DFT results

Sc<sub>2</sub>PdCu<sub>2</sub> in I4/mmm | PBEsol+DMFT | Sommerfeld coefficient γ 5.845 mJ/(mol K²)
melt-quenched amorphous Ta–Y (50 at.% Ta and 50 at.% Y) | r2SCAN (remark: a learned potential made the glass) | vibrational entropy at 300 K 5.29 k_B per atom | vibrational zero-point energy 20.4 meV per atom
Mg<sub>6</sub>AlSn in Amm2 | r2SCAN | E<sub>hull</sub> 91 meV per atom | energy of cohesion 2.15 eV atom⁻¹ | density of states at the Fermi level 0.35 per eV per atom | γ<sub>band</sub> 6.64 mJ/(mol K²) | mass density 2.79 g cm⁻³ | E<sub>form</sub> (SOC) -0.012 eV atom⁻¹
YSc3Zn2 in Pmc21 | r2SCAN | E<sub>hull</sub> 24 meV per atom | energy of cohesion 3.46 eV atom⁻¹ | density of states at the Fermi level 0.44 per eV per atom | γ<sub>band</sub> 6.24 mJ/(mol K²) | mass density 4.47 g cm⁻³
CoRhS<sub>4</sub> in P2<sub>1</sub>/c | r2SCAN | E<sub>hull</sub> 6 meV per atom | energy of cohesion 4.18 eV atom⁻¹ | density of states at the Fermi level 0.23 per eV per atom | γ<sub>band</sub> 3.30 mJ/(mol K²) | mass density 5.34 g cm⁻³
a-Se-Ge-S (32 at.% Ge and 25 at.% S, balance Se) | r2SCAN+rVV10 (remark: a learned potential made the glass) | vibrational entropy at 300 K 4.34 k_B per atom | vibrational zero-point energy 34.1 meV per atom
Nb<sub>3</sub>V<sub>5</sub> in Cmmm | r2SCAN | E<sub>hull</sub> 86 meV per atom | energy of cohesion 5.30 eV atom⁻¹ | density of states at the Fermi level 1.22 per eV per atom | γ<sub>band</sub> 23.04 mJ/(mol K²) | mass density 7.31 g cm⁻³
orthorhombic In<sub>2</sub>W<sub>3</sub>O<sub>12</sub> | r2SCAN | vibrational entropy at 50 K 56 J/(mol K) | vibrational entropy at 100 K 143 J/(mol K) | vibrational entropy at 200 K 296 J/(mol K) | vibrational entropy at 298 K 413 J/(mol K) | vibrational entropy at 600 K 661 J/(mol K) | vibrational entropy at 1000 K 864 J/(mol K)
Pd<sub>6</sub>PtIn<sub>2</sub> in Fmmm | r2SCAN | E<sub>hull</sub> 65 meV per atom | energy of cohesion 4.28 eV atom⁻¹ | density of states at the Fermi level 0.44 per eV per atom | γ<sub>band</sub> 9.36 mJ/(mol K²) | mass density 12.28 g cm⁻³ | E<sub>form</sub> (SOC) -0.379 eV atom⁻¹
SrCoSi in P4/nmm | PBEsol+DMFT | Sommerfeld coefficient γ 4.248 mJ/(mol K²)
Na<sub>2</sub>Pu<sub>2</sub>TiSe<sub>6</sub> in C2/m | r2SCAN+rVV10 | E<sub>hull</sub> 62 meV per atom | energy of cohesion 4.38 eV atom⁻¹ | density of states at the Fermi level 0.04 per eV per atom | γ<sub>band</sub> 1.0 mJ/(mol K²) | mass density 6.08 g cm⁻³ | E<sub>form</sub> (SOC) -1.566 eV atom⁻¹
Mg4RhNi in P4/mmm, (110) surface, 4.4 Å film | PBEsol+DMFT | Sommerfeld coefficient γ 9.570 mJ/(mol K²)